Computed values

Crystal & Space group & Method & Result \\
\hline
monoclinic MgZn$_3$SSe$_3$ & Cm & PBEsol & conventional cell volume 359.1 Å³; number of formula units Z 2; volume per atom 22.44 Å³ \\
trigonal Pb$_2$CdZnSe$_4$ & P3m1 & PET-MAD-S 1.6 (machine-learned potential) & unit-cell volume (8 atoms) 252.9 Å³ \\
CaLu2O4 & Fd-3m & PET-OMat-S+D3(BJ) (machine-learned potential) & unit cell volume (Z = 8) 825.8 Å³; volume per atom 14.75 Å³ \\
monoclinic Sr$_2$Zn$_3$CdGe$_2$Si$_2$ & C2 & PET-OMAD-S (machine-learned potential) & cell volume V 398.8 Å³; number of formula units Z 2 \\